Task: estimate the r²SCAN result for NiPdCuAl [F-43m].
Answer: per-atom electron population of the occupied Al(3p) states 2.4 and Al 3p-band center vs. EF (occupied states) -4.02 eV

Task: estimate the r²SCAN+rVV10 result for RbZnInI₄ [P2₁/m].
Answer: per-atom electron population of the occupied In(5p) states 0.9, per-atom electron population of the occupied I(5p) states 5.5 and centroid of the occupied I 5p PDOS (E_VBM = 0) -1.54 eV

Q: What does r²SCAN+rVV10 give for IrSbBr₆ [C2]?
A: The per-atom electron population of the occupied Ir(5d) states is 7.6, the centroid of the occupied Ir 5d PDOS (E_VBM = 0) is -2.66 eV, the per-atom electron population of the occupied Sb(5s) states is 2.0, the centroid of the occupied Sb 5s PDOS (E_VBM = 0) is -8.39 eV, the per-atom electron population of the occupied Sb(5p) states is 2.1 and the per-atom electron population of the occupied Br(4p) states is 5.2.

Q: What does r²SCAN give for Y₃Pd₄Sn₄ [Immm]?
A: The per-atom electron population of the occupied Sn(5p) states is 2.9 and the Sn 5p-band center vs. EF (occupied states) is -2.97 eV.